## trigonal Ni2AgGa2 (space group P-3m1, trigonal)
PBEsol results
density of states within about 0.2 eV of the Fermi level: 0.463 states/eV per atom
shear modulus (Hill average): 30.79 GPa
Young's modulus (Hill average): 85.88 GPa
elastic constant C11: 180.2 GPa
elastic constant C12: 126.9 GPa
elastic constant C13: 86.16 GPa

## monoclinic MoCr3B4 (space group Pm, monoclinic)
PBEsol results
density of states within about 0.2 eV of the Fermi level: 0.763 states/eV per atom

## hexagonal MnAl6Si2(10-10) surface (space group P-62m, hexagonal), 5.9-Å-thick slab
BEEF-vdW results
density of states within about 0.2 eV of the Fermi level: 0.384 states/eV per atom
largest spin moment on one atom: 1.237 μB

## tetragonal Cu4RuAl5 (space group P4/mmm, tetragonal)
r²SCAN results
density of states within about 0.2 eV of the Fermi level: 0.193 states/eV per atom
shear modulus (Hill average): 73.38 GPa
Young's modulus (Hill average): 189.0 GPa
elastic constant C11: 209.8 GPa
elastic constant C12: 123.5 GPa
elastic constant C13: 111.0 GPa

## tetragonal ZrCdGa2 (space group P4/mmm, tetragonal), P = 1.5 GPa
HSE06 results
density of states within about 0.2 eV of the Fermi level: 0.263 states/eV per atom
mean Fermi velocity: 8.725 10⁵ m/s

## Ge3Si6C (space group R3m), +1% biaxial strain in the (0001) plane
PBEsol results
density of states within about 0.2 eV of the Fermi level: 0.086 states/eV per atom
energy relative to the unstrained cell: 2.120 meV/atom
mean in-plane stress, positive in tension: 1.888 GPa

## tetragonal V8Zn (space group I4/mmm, tetragonal)
PBEsol results
remark: doubtful: the average over energy may be far from the value at the Fermi level itself, and can even change the other way
density of states within about 0.2 eV of the Fermi level: 1.216 states/eV per atom

## cubic La7In (space group Fm-3m, cubic), +3% axial strain in the [110] direction
AM05 results
density of states within about 0.2 eV of the Fermi level: 1.276 states/eV per atom
energy relative to the unstrained cell: 3.971 meV/atom
uniaxial stress, positive in tension: 1.168 GPa

## Zr3PdNiCuAl3 (space group P-6), -0.75% biaxial strain in the (11-20) plane
WC results
density of states within about 0.2 eV of the Fermi level: 0.606 states/eV per atom

## LaAuGa6 (space group P4/mmm), +2% biaxial strain in the (100) plane
r²SCAN results
density of states within about 0.2 eV of the Fermi level: 0.243 states/eV per atom
energy relative to the unstrained cell: 4.344 meV/atom
mean in-plane stress, positive in tension: 1.516 GPa

## Rb2TaCl6 (space group Fm-3m), (111) surface, 11.5 Å film
r²SCAN results
density of states within about 0.2 eV of the Fermi level: 1.172 states/eV per atom

## orthorhombic VIr, under uniaxial strain of -1.5% in the [100] direction, other dimensions fixed
WC results
remark: doubtful: the average over energy may be far from the value at the Fermi level itself, and can even change the other way
density of states within about 0.2 eV of the Fermi level: 0.621 states/eV per atom

## Ti4NiGaC2 (space group P-6m2)
MS1 results
density of states within about 0.2 eV of the Fermi level: 0.421 states/eV per atom

## Ag2AsS3 (space group Imm2)
LDA results
density of states within about 0.2 eV of the Fermi level: 0.458 states/eV per atom

## L12 Fe3Pt(3 1 1) surface, 5.5-Å-thick slab
HSE06 results
density of states within about 0.2 eV of the Fermi level: 0.266 states/eV per atom
spin polarisation near the Fermi level: -16.46 %
largest spin moment on one atom: 3.516 μB

## tetragonal Zr4AgZn(1 0 1) surface (space group P4/mmm, tetragonal), 9.4-Å-thick slab
r2SCAN+SOC results
density of states within about 0.2 eV of the Fermi level: 1.001 states/eV per atom

## tetragonal PdPtSi2 (space group P4mm, tetragonal), -0.5% axial strain in the [100] direction
LDA results
density of states within about 0.2 eV of the Fermi level: 0.206 states/eV per atom
mean Fermi velocity: 7.119 10⁵ m/s

## orthorhombic MnFe2Ge3 (space group Cmmm, orthorhombic)
r²SCAN results
density of states within about 0.2 eV of the Fermi level: 0.512 states/eV per atom
spin polarisation near the Fermi level: 29.78 %
shear modulus (Hill average): 72.05 GPa
Young's modulus (Hill average): 178.9 GPa
largest spin moment on one atom: 2.730 μB
Poisson's ratio (Hill average): 0.241

## Rh3PtGa2 (space group P2/m)
HISS results
density of states within about 0.2 eV of the Fermi level: 0.421 states/eV per atom

## B2 IrAl (space group Pm-3m, cubic), -1.5% axial strain in the [001] direction
HSE06 results
density of states within about 0.2 eV of the Fermi level: 0.146 states/eV per atom
energy relative to the unstrained cell: 3.660 meV/atom
uniaxial stress, positive in tension: -5.782 GPa

## tetragonal BaMgCu (space group P4/nmm, tetragonal), constrained to the BaMgAu lattice
mBEEF results
density of states within about 0.2 eV of the Fermi level: 0.829 states/eV per atom

## InAu2ZnAl (space group P3m1)
r²SCAN results
density of states within about 0.2 eV of the Fermi level: 0.258 states/eV per atom
Drude plasma energy (mean over directions): 7.419 eV
Drude plasma energy (in the basal plane): 7.802 eV
Drude plasma energy (along c): 6.586 eV
resistivity times mean free path, ρλ (mean over directions): 11.48 10⁻¹⁶ Ω m²
resistivity times mean free path, ρλ (in the basal plane): 10.48 10⁻¹⁶ Ω m²

## cubic HfPdCuIn (space group F-43m, cubic)
LDA results
density of states within about 0.2 eV of the Fermi level: 0.369 states/eV per atom
mean Fermi velocity: 5.229 10⁵ m/s

## PdCoO2 delafossite
LDA results
density of states within about 0.2 eV of the Fermi level: 0.255 states/eV per atom
mean Fermi velocity: 3.481 10⁵ m/s

## trigonal RuIr4Ni5 (space group P3m1, trigonal)
LDA results
density of states within about 0.2 eV of the Fermi level: 1.569 states/eV per atom
spin polarisation near the Fermi level: -26.03 %
largest spin moment on one atom: 0.620 μB

## cubic Cr3Ge (space group Fm-3m, cubic), +1% (111) biaxial strain
LDA (VWN) results
density of states within about 0.2 eV of the Fermi level: 1.075 states/eV per atom
mean Fermi velocity: 2.447 10⁵ m/s
spin polarisation near the Fermi level: -5.98 %
largest spin moment on one atom: 0.576 μB

## tetragonal La3Ga2 (space group I4/mmm, tetragonal), -3% (001) biaxial strain
r²SCAN results
density of states within about 0.2 eV of the Fermi level: 1.079 states/eV per atom
energy relative to the unstrained cell: 6.557 meV/atom
mean in-plane stress, positive in tension: -0.883 GPa

## trigonal Ta4Ti2C3 (space group P31m, trigonal)
TM results
density of states within about 0.2 eV of the Fermi level: 0.797 states/eV per atom

## tetragonal MgPtCu2 (space group P4/mmm, tetragonal)
HSE06 results
density of states within about 0.2 eV of the Fermi level: 0.177 states/eV per atom
mean Fermi velocity: 9.995 10⁵ m/s

## Hg2CdTe3 (space group I4/mmm), on the lattice of Hg2ZnTe3
r²SCAN results
density of states within about 0.2 eV of the Fermi level: 0.459 states/eV per atom

## V6NiPt (space group Pm-3), on the lattice of Ta6NiPt
MS1 results
density of states within about 0.2 eV of the Fermi level: 1.556 states/eV per atom

## tetragonal MgPdAu6 (space group I4/mmm, tetragonal)
HSE06 results
density of states within about 0.2 eV of the Fermi level: 0.249 states/eV per atom